crystal  space group  system  functional  remark  result
amorphous SiO₂/largely crystalline HfO₂ with a mixed oxide layer of 75% La and 25% Ga  -  -  r²SCAN  a learned potential made the glass  ΔV_th -0.557 V; added thickness 2.722 angstrom; energy difference ΔE per cation relative to the parent oxide crystal -0.411 eV
SrV2O6  C2/m  Cl on O's site, site 4i at 0.32 0 0.85  HSE06  The perfect crystal gains by a distortion that a defect or a carrier set off in another calculation, so it is probably unstable at 0 K, and these numbers are for the undistorted form  (0/+1) donor level above the valence band 2.05 eV; (0/+1) donor level below the conduction band 1.95 eV
BaSrO₄  Cmmm  -  BEEF-vdW  without LO-TO splitting  highest-frequency Γ mode without LO–TO splitting 863 cm-1
L1₂-ordered Pt₃Ag  -  uniaxial strain ε = -1% along [110]  optB88-vdW  -  lowest zone-center optical phonon frequency (negative if imaginary) 114.6 cm-1
LaYRh₄  F4̄3m  -  r²SCAN  -  shear modulus G 52.7 GPa; Young modulus 142 GPa; Poisson's ratio (μ) 0.35; ρ 9.74 g/cm3; incompressibility K 154 GPa; A^U 0.46
SrTl₂  P6₃/mmc  -  r²SCAN  -  Sr 4d PDOS at E_F (states/eV/Sr atom) 0.14; Tl 6s PDOS at E_F (states/eV/Tl atom) 0.049; Tl 6p PDOS at E_F (states/eV/Tl atom) 0.13
DyRhSi  Pnma  -  r²SCAN  -  minimum site-exchange energy of two unlike atoms 1.99 eV
Ag₂GaSnTe₄  Fmm2  -  r2SCAN+rVV10  -  perceptual lightness L* 59; CIE a* -1; CIELAB yellow-blue coordinate b* -5; C* value in CIELAB color space 5
Y11Mg9Zn4  Cmmm  -  r²SCAN  -  principal component of the electric field gradient at the zinc site -1.85 ×10²¹ V/m²; Zn quadrupolar asymmetry parameter η_Q 0.42; magnitude of the Zn quadrupole coupling constant 5.45 MHz; highest Zn NQR frequency 1.58 MHz
YAu₆In  Pmm2  -  r²SCAN  -  reflectance at 450 nm 55 %; reflectance at 550 nm 66 %; reflectance at 633 nm 69 %; reflectance at 650 nm 69 %
WRh₃/silicon(110) interface  -  -  r2SCAN with HSE06 band edges  this method failed its lab check  n-type Schottky barrier height 0.67 eV; p-type Schottky barrier height 0.45 eV
C7H8O  P21  -  r2SCAN+rVV10  -  energy above the convex hull 156 meV atom⁻¹; cohesive energy 4.88 eV per atom; ρ 1.27 g/cm3
fergusonite yttrium niobate  -  -  r²SCAN  -  B_0 150 GPa
V₁₂FeSi₃  Pmmm  -  r²SCAN  -  B_0 197 GPa
LaOsGeSi  P2₁/m  -  r²SCAN  -  interband ε_2 at 3 eV 13; interband ε_2 at 5 eV 11
Ti6Ni5Ga  P-1  -  r²SCAN  the magnetic order is undecided  largest local moment 0.66 Bohr magnetons; saturation magnetization 0.18 T; absolute spin polarisation at the Fermi level 19 %; energy advantage of parallel spin alignment over the best alternative arrangement 1 meV per magnetic atom